Na3BN2 (P21/c) was studied in r2SCAN, where its Na a-axis RMS displacement at 298 K equals 0.119 Å, its √⟨u_b²⟩ of Na at 298 K equals 0.125 Å, its 298 K rms displacement ⟨u_c²⟩^(1/2) of sodium atoms equals 0.115 Å, its B a-axis RMS displacement at 298 K equals 0.095 Å, its √⟨u_b²⟩ of B at 298 K equals 0.095 Å and its 298 K rms displacement ⟨u_c²⟩^(1/2) of boron atoms equals 0.093 Å.
BrFeO3Sr2 (P4/nmm) was studied in r²SCAN+U+rVV10, where its 298 K rms displacement ⟨u_c²⟩^(1/2) of strontium atoms equals 0.085 Å, its 298 K rms displacement ⟨u_⊥c²⟩^(1/2) of strontium atoms equals 0.082 Å, its 298 K rms displacement ⟨u_c²⟩^(1/2) of iron atoms equals 0.080 Å, its 298 K rms displacement ⟨u_⊥c²⟩^(1/2) of iron atoms equals 0.064 Å, its 298 K rms displacement ⟨u_c²⟩^(1/2) of oxygen atoms equals 0.097 Å and its 298 K rms displacement ⟨u_⊥c²⟩^(1/2) of oxygen atoms equals 0.091 Å.
La2OS2 (Pnma) was studied in r2SCAN, where its La a-axis RMS displacement at 298 K equals 0.094 Å, its √⟨u_b²⟩ of La at 298 K equals 0.081 Å, its 298 K rms displacement ⟨u_c²⟩^(1/2) of lanthanum atoms equals 0.084 Å, its O a-axis RMS displacement at 298 K equals 0.090 Å, its √⟨u_b²⟩ of O at 298 K equals 0.086 Å and its 298 K rms displacement ⟨u_c²⟩^(1/2) of oxygen atoms equals 0.091 Å.
α-calcium pentafluoroaluminate was studied in r2SCAN, where its Ca a-axis RMS displacement at 298 K equals 0.079 Å, its √⟨u_b²⟩ of Ca at 298 K equals 0.084 Å, its 298 K rms displacement ⟨u_c²⟩^(1/2) of calcium atoms equals 0.082 Å, its Al a-axis RMS displacement at 298 K equals 0.076 Å, its √⟨u_b²⟩ of Al at 298 K equals 0.075 Å and its 298 K rms displacement ⟨u_c²⟩^(1/2) of aluminum atoms equals 0.074 Å.
F6Mn2Sr (C2/m) was studied in r²SCAN+U, where its Sr a-axis RMS displacement at 298 K equals 0.158 Å, its √⟨u_b²⟩ of Sr at 298 K equals 0.097 Å, its 298 K rms displacement ⟨u_c²⟩^(1/2) of strontium atoms equals 0.102 Å, its Mn a-axis RMS displacement at 298 K equals 0.110 Å, its √⟨u_b²⟩ of Mn at 298 K equals 0.101 Å and its 298 K rms displacement ⟨u_c²⟩^(1/2) of manganese atoms equals 0.110 Å.
F2In (C2/c) was studied in r2SCAN, where its In a-axis RMS displacement at 298 K equals 0.127 Å, its √⟨u_b²⟩ of In at 298 K equals 0.113 Å, its 298 K rms displacement ⟨u_c²⟩^(1/2) of indium atoms equals 0.141 Å, its F a-axis RMS displacement at 298 K equals 0.141 Å, its √⟨u_b²⟩ of F at 298 K equals 0.144 Å and its 298 K rms displacement ⟨u_c²⟩^(1/2) of fluorine atoms equals 0.147 Å.
Ta2Co (I4/mcm) was studied in r2SCAN, where its 298 K rms displacement ⟨u_c²⟩^(1/2) of tantalum atoms equals 0.060 Å, its 298 K rms displacement ⟨u_⊥c²⟩^(1/2) of tantalum atoms equals 0.065 Å, its 298 K rms displacement ⟨u_c²⟩^(1/2) of cobalt atoms equals 0.056 Å and its 298 K rms displacement ⟨u_⊥c²⟩^(1/2) of cobalt atoms equals 0.067 Å.
Ag2CaP2Sr (P-3m1) was studied in r2SCAN, where its 298 K rms displacement ⟨u_c²⟩^(1/2) of strontium atoms equals 0.093 Å, its 298 K rms displacement ⟨u_⊥c²⟩^(1/2) of strontium atoms equals 0.100 Å, its 298 K rms displacement ⟨u_c²⟩^(1/2) of calcium atoms equals 0.096 Å, its 298 K rms displacement ⟨u_⊥c²⟩^(1/2) of calcium atoms equals 0.110 Å, its 298 K rms displacement ⟨u_c²⟩^(1/2) of silver atoms equals 0.124 Å and its 298 K rms displacement ⟨u_⊥c²⟩^(1/2) of silver atoms equals 0.098 Å.
BaLa2CoS5 (I4/mcm) was studied in r2SCAN, where its 298 K rms displacement ⟨u_c²⟩^(1/2) of sulfur atoms equals 0.100 Å and its 298 K rms displacement ⟨u_⊥c²⟩^(1/2) of sulfur atoms equals 0.104 Å.
La2MnO2Se2 (Cmc21) was studied in r2SCAN, where its O a-axis RMS displacement at 298 K equals 0.082 Å, its √⟨u_b²⟩ of O at 298 K equals 0.092 Å, its 298 K rms displacement ⟨u_c²⟩^(1/2) of oxygen atoms equals 0.086 Å, its Se a-axis RMS displacement at 298 K equals 0.099 Å, its √⟨u_b²⟩ of Se at 298 K equals 0.096 Å and its 298 K rms displacement ⟨u_c²⟩^(1/2) of selenium atoms equals 0.104 Å.
Within r²SCAN+U, FeScTeO6 (P42nm) is found to have a 298 K rms displacement ⟨u_c²⟩^(1/2) of oxygen atoms of 0.066 Å and a 298 K rms displacement ⟨u_⊥c²⟩^(1/2) of oxygen atoms of 0.078 Å.
Ba2CuO6W (I4/mmm) was studied in r2SCAN, where its 298 K rms displacement ⟨u_c²⟩^(1/2) of oxygen atoms equals 0.096 Å and its 298 K rms displacement ⟨u_⊥c²⟩^(1/2) of oxygen atoms equals 0.086 Å.
Within r2SCAN, spodumene (AlLiO6Si2) is found to have a Li a-axis RMS displacement at 298 K of 0.128 Å, a √⟨u_b²⟩ of Li at 298 K of 0.122 Å, a 298 K rms displacement ⟨u_c²⟩^(1/2) of lithium atoms of 0.141 Å, an Al a-axis RMS displacement at 298 K of 0.062 Å, a √⟨u_b²⟩ of Al at 298 K of 0.062 Å and a 298 K rms displacement ⟨u_c²⟩^(1/2) of aluminum atoms of 0.062 Å.
BaLu2S4 (Pnma) was studied in r2SCAN, where its Ba a-axis RMS displacement at 298 K equals 0.091 Å, its √⟨u_b²⟩ of Ba at 298 K equals 0.085 Å, its 298 K rms displacement ⟨u_c²⟩^(1/2) of barium atoms equals 0.096 Å, its Lu a-axis RMS displacement at 298 K equals 0.086 Å, its √⟨u_b²⟩ of Lu at 298 K equals 0.079 Å and its 298 K rms displacement ⟨u_c²⟩^(1/2) of lutetium atoms equals 0.082 Å.
BiCa3N (P6_3/mmc) was studied in r²SCAN+rVV10, where its 298 K rms displacement ⟨u_c²⟩^(1/2) of calcium atoms equals 0.116 Å, its 298 K rms displacement ⟨u_⊥c²⟩^(1/2) of calcium atoms equals 0.100 Å, its 298 K rms displacement ⟨u_c²⟩^(1/2) of bismuth atoms equals 0.128 Å, its 298 K rms displacement ⟨u_⊥c²⟩^(1/2) of bismuth atoms equals 0.097 Å, its 298 K rms displacement ⟨u_c²⟩^(1/2) of nitrogen atoms equals 0.098 Å and its 298 K rms displacement ⟨u_⊥c²⟩^(1/2) of nitrogen atoms equals 0.095 Å.
Bi2Se3 (P21/m) was studied in r²SCAN+rVV10, where its Bi a-axis RMS displacement at 298 K equals 0.148 Å, its √⟨u_b²⟩ of Bi at 298 K equals 0.118 Å, its 298 K rms displacement ⟨u_c²⟩^(1/2) of bismuth atoms equals 0.145 Å, its Se a-axis RMS displacement at 298 K equals 0.132 Å, its √⟨u_b²⟩ of Se at 298 K equals 0.111 Å and its 298 K rms displacement ⟨u_c²⟩^(1/2) of selenium atoms equals 0.134 Å.
LaB3O6 (C2/c) was studied in r2SCAN, where its La a-axis RMS displacement at 298 K equals 0.069 Å, its √⟨u_b²⟩ of La at 298 K equals 0.068 Å, its 298 K rms displacement ⟨u_c²⟩^(1/2) of lanthanum atoms equals 0.074 Å, its B a-axis RMS displacement at 298 K equals 0.074 Å, its √⟨u_b²⟩ of B at 298 K equals 0.069 Å and its 298 K rms displacement ⟨u_c²⟩^(1/2) of boron atoms equals 0.082 Å.
Within r2SCAN, LaYO3 (lanthanum yttriate) (P2_1/m) is found to have an O a-axis RMS displacement at 298 K of 0.096 Å, a √⟨u_b²⟩ of O at 298 K of 0.088 Å and a 298 K rms displacement ⟨u_c²⟩^(1/2) of oxygen atoms of 0.090 Å.
Ni2V2O7 (nickel(II) pyrovanadate) (P2_1/c) was studied in r²SCAN+U, where its Ni a-axis RMS displacement at 298 K equals 0.071 Å, its √⟨u_b²⟩ of Ni at 298 K equals 0.070 Å, its 298 K rms displacement ⟨u_c²⟩^(1/2) of nickel atoms equals 0.069 Å, its V a-axis RMS displacement at 298 K equals 0.066 Å, its √⟨u_b²⟩ of V at 298 K equals 0.062 Å and its 298 K rms displacement ⟨u_c²⟩^(1/2) of vanadium atoms equals 0.067 Å.
Na2O6Pt2Zn (C2/m) was studied in r2SCAN, where its Pt a-axis RMS displacement at 298 K equals 0.052 Å, its √⟨u_b²⟩ of Pt at 298 K equals 0.054 Å, its 298 K rms displacement ⟨u_c²⟩^(1/2) of platinum atoms equals 0.069 Å, its O a-axis RMS displacement at 298 K equals 0.073 Å, its √⟨u_b²⟩ of O at 298 K equals 0.075 Å and its 298 K rms displacement ⟨u_c²⟩^(1/2) of oxygen atoms equals 0.082 Å.
DyO6RuSr2 (P2_1/c) was studied in r2SCAN, where its Sr a-axis RMS displacement at 298 K equals 0.087 Å, its √⟨u_b²⟩ of Sr at 298 K equals 0.090 Å, its 298 K rms displacement ⟨u_c²⟩^(1/2) of strontium atoms equals 0.088 Å, its Dy a-axis RMS displacement at 298 K equals 0.062 Å, its √⟨u_b²⟩ of Dy at 298 K equals 0.061 Å and its 298 K rms displacement ⟨u_c²⟩^(1/2) of dysprosium atoms equals 0.063 Å.
Within r2SCAN, Al2N3Y (Cmc2_1) is found to have an Y a-axis RMS displacement at 298 K of 0.067 Å, a √⟨u_b²⟩ of Y at 298 K of 0.073 Å, a 298 K rms displacement ⟨u_c²⟩^(1/2) of yttrium atoms of 0.071 Å, an Al a-axis RMS displacement at 298 K of 0.062 Å, a √⟨u_b²⟩ of Al at 298 K of 0.060 Å and a 298 K rms displacement ⟨u_c²⟩^(1/2) of aluminum atoms of 0.060 Å.
Mg2Mn2O9Ta2 (P-3c1) was studied in r²SCAN+U, where its 298 K rms displacement ⟨u_c²⟩^(1/2) of oxygen atoms equals 0.080 Å and its 298 K rms displacement ⟨u_⊥c²⟩^(1/2) of oxygen atoms equals 0.074 Å.
Within r²SCAN+U, AsFeNi2O6 (R3) is found to have a 298 K rms displacement ⟨u_c²⟩^(1/2) of nickel atoms of 0.064 Å, a 298 K rms displacement ⟨u_⊥c²⟩^(1/2) of nickel atoms of 0.060 Å, a 298 K rms displacement ⟨u_c²⟩^(1/2) of iron atoms of 0.064 Å, a 298 K rms displacement ⟨u_⊥c²⟩^(1/2) of iron atoms of 0.062 Å, a 298 K rms displacement ⟨u_c²⟩^(1/2) of arsenic atoms of 0.053 Å and a 298 K rms displacement ⟨u_⊥c²⟩^(1/2) of arsenic atoms of 0.051 Å.